DFT results

r2SCANh predicts that Zn2Ti3O8 (P31c) has a calculated Eg of 3.81 eV. PBE0 predicts that EuHCl (P4/nmm) (+0.5% uniaxial strain along [110]) has a calculated Eg of 2.71 eV. DFT (r2SCAN) gives the (10-10) facet of CaZn7O8 (P3m1) (outermost layer Zn2O, subsurface O and, on the other side, outermost layer CaZnO2, subsurface Zn2O2) a mean E_surf of 0.91 J/m², an occupied surface-state energy referenced to the valence band top of 0.52 eV and a mean surface stress (fxx + fyy)/2 (tension positive) of -0.4 N/m. DFT (r2SCAN) gives EuDy2S4 (Pnma) a per-atom electron population of the occupied Eu(5d) states of 1.3, a per-atom electron population of the occupied Eu(4f) states of 6.9, an occupied Eu 4f band centre relative to the VBM of -0.07 eV, a per-atom electron population of the occupied Dy(5d) states of 1.8, a per-atom electron population of the occupied S(3p) states of 4.7 and an occupied S 3p band centre relative to the VBM of -3.77 eV. DFT (r2SCAN) predicts that orthorhombic KAlO2 (ε_biax = -0.8% in the (001) plane) has an E_strain of 0.601 meV/atom and a mean biaxial stress (tension positive) of -0.855 GPa. DFT (r2SCAN) predicts that SrCa2Au4 (Immm) has a hyperbolic bandwidth of 0.00 eV and a mean imaginary part of the interband dielectric function from 800 to 2500 nm of 19. r2SCAN+rVV10 gives KAcTe2 (R-3m) an average QTAIM atomic volume of K of 22.9 Å^3, an average QTAIM atomic volume of Ac of 27.8 Å^3 and an average QTAIM atomic volume of Te of 56.1 Å^3. DFT (r2SCAN) predicts that TiRe4N3 (P-6m2) has a mass density of 15.84 g/cm³, an energy relative to competing phases of 53 meV/atom, a cohesion energy of 6.67 eV per atom and a N(EF) of 0.23 per eV per atom. r2SCAN+U predicts that Lu3U2O10 (C2/m) has a per-atom electron population of the occupied U(5f) states of 2.4, an occupied U 5f band centre relative to the VBM of -2.71 eV, a per-atom electron population of the occupied O(2p) states of 4.7 and an occupied O 2p band centre relative to the VBM of -3.63 eV. DFT-PBEsol predicts that the (10-10) surface of In2AlN3 (P-3m1) (10.9 Å film) has a vacuum work function of 5.02 eV. DFT-PBEsol gives KRb2Cu3P2 (R-3m) a formation energy of -0.27 eV per atom. DFT (r2SCAN) gives the 119Sn Mössbauer spectrum of ScAgInSn (Pmmm) an isomer shift (IS) at the Sn site relative to CaSnO3 or SnO2 of 2.05 mm/s, a quadrupole splitting ΔEQ of Sn of -1.80 mm/s, a Vzz(Sn) of 21.5 ×10²¹ V/m² and an EFG asymmetry (Sn) of 0.28.